DFT results

Task: estimate the r2SCAN+SOC result for rhombohedral SrCu4P2 (R-3m, #166).
Answer: unit cell volume (hexagonal axes, Z = 3) 328.1 Å³ and volume per atom 15.63 Å³

Task: estimate the PBE+D3(BJ) result for WMoSe2Te2 (P3m1).
Answer: unit-cell volume 131.2 Å³, number of formula units Z 1 and volume per atom 21.86 Å³

Q: What does HSE06 hybrid DFT give for rhombohedral Ga2Al3N3P2 (R3m, #160)?
A: The cell volume (hexagonal axes, Z = 3) is 425.6 Å³.

Q: What does DFT-LDA give for monoclinic HfNb2MoC4 (C2/m, #12)?
A: The conventional cell volume (16 atoms) is 173.1 Å³.

Task: estimate the GGA-PBEsol result for hexagonal SnAs (P63/mmc, #194).
Answer: unit cell volume (Z = 2) 94.90 Å³

Task: estimate the DFT-LDA result for h-BN (P63/mmc, #194).
Answer: unit-cell volume (Z = 2) 34.55 Å³

Q: What does PET-OMat-S (machine-learned potential) give for TiSe (Pm-3m)?
A: The volume of the conventional unit cell (Z = 1) is 32.99 Å³ and the volume per atom is 16.50 Å³.

Q: What does r2SCAN meta-GGA give for tetragonal LaFeSi3 (I4mm, #107)?
A: The volume of the unit cell (Z = 2) is 169.5 Å³ and the volume per atom is 16.95 Å³.

Q: What does DFT-LDA give for trigonal SrGaGeH (P3m1, #156)?
A: The conventional cell volume is 71.21 Å³ and the number of formula units Z is 1.

Q: What does r2SCAN meta-GGA give for Sr3V2O8 (R-3m)?
A: The unit-cell volume (hexagonal axes) is 551.3 Å³ and the number of formula units Z is 3.

Q: What does PET-OMat-S (machine-learned potential) give for trigonal KWOsO6 (P312, #149)?
A: The unit cell volume (Z = 1) is 146.2 Å³.

Q: What does r2SCAN+rVV10 give for monoclinic Ag2MgNb2O4F6 (P21/c, #14)?
A: The volume of the conventional unit cell is 365.4 Å³ and the number of atoms in the cell is 30.

Task: estimate the GGA-PBE result for cubic perovskite YAlO3 (Pm-3m, #221).
Answer: unit cell volume (Z = 1) 51.25 Å³

Q: What does BLYP give for 6H-B Ba3NiSb2O9?
A: The unit cell volume (30 atoms) is 450.6 Å³.

Q: What does r2SCAN meta-GGA give for Cs5AuO2Te (P4/mmm)?
A: The unit cell volume (Z = 1) is 351.3 Å³.

Q: What does MACE-MPA-0 (machine-learned potential) give for CsCl-type SmCd (Pm-3m)?
A: The cell volume V is 55.70 Å³ and the number of formula units Z is 1.

Task: estimate the GGA-PBEsol result for orthorhombic Hf2TiNb4N7 (Imm2, #44).
Answer: unit cell volume 297.0 Å³, number of atoms in the cell 28 and volume per atom 10.61 Å³

Task: estimate the PBE0 result for C15 HfCo2 (Fd-3m).
Answer: unit cell volume (Z = 8) 357.8 Å³

Q: What does r2SCAN meta-GGA give for hexagonal RbAlPH (P63mc, #186)?
A: The unit-cell volume is 173.8 Å³ and the number of formula units Z is 2.

Task: estimate the GGA-PBEsol result for cubic Sr2AlFeO6 (Fm-3m, #225) (remark: not the ground state).
Answer: unit cell volume 424.5 Å³, number of atoms in the cell 40 and volume per atom 10.61 Å³

Q: What does r2SCAN meta-GGA give for beta-cristobalite SiO2 (I-42d, #122)?
A: The unit cell volume (Z = 4) is 180.4 Å³ and the volume per atom is 15.03 Å³.

Task: estimate the r2SCAN meta-GGA result for cubic TiV3 (Fm-3m, #225).
Answer: unit-cell volume 238.2 Å³ and number of atoms in the cell 16

Q: What does AM05 give for niningerite (MgS)?
A: The unit cell volume (Z = 4) is 140.3 Å³.

Q: What does r2SCAN+rVV10 give for tetragonal Mg2SeS (P-4m2, #115)?
A: The cell volume V is 96.88 Å³ and the number of formula units Z is 1.

Task: estimate the r2SCAN+rVV10 result for LiAlSbI7 (P21).
Answer: unit cell volume (Z = 2) 780.0 Å³ and volume per atom 39.00 Å³

Task: estimate the PBE+D3(BJ) result for monoclinic Ta2WS6 (Cm, #8).
Answer: cell volume V 326.5 Å³, number of atoms in the cell 18 and volume per atom 18.14 Å³

Q: What does PET-MAD-S 1.6+D3(BJ) (machine-learned potential) give for monoclinic YInS3 (Cm, #8)?
A: The volume of the conventional unit cell (10 atoms) is 255.3 Å³ and the volume per atom is 25.53 Å³.

Q: What does AM05 give for monoclinic Tl5Br4I (C2/m, #12)?
A: The volume of the unit cell is 771.2 Å³, the number of atoms in the cell is 20 and the volume per atom is 38.56 Å³.

Task: estimate the GGA-PBEsol result for monoclinic BaSrMgGa2Sb4 (Cm, #8).
Answer: unit cell volume 504.8 Å³ and number of atoms in the cell 18

Task: estimate the rVV10 result for monoclinic C18H14N2S4 (P21/c, #14).
Answer: unit cell volume 832.7 Å³, number of atoms in the cell 76 and volume per atom 10.96 Å³

Task: estimate the r2SCAN meta-GGA result for tetragonal Ta2FeSi2 (P4/mbm, #127).
Answer: unit cell volume 141.0 Å³ and number of atoms in the cell 10

Q: What does GGA-PBEsol give for sulvanite-type Cu3VTe4 (P-43m, #215)?
A: The unit cell volume is 195.5 Å³ and the number of formula units Z is 1.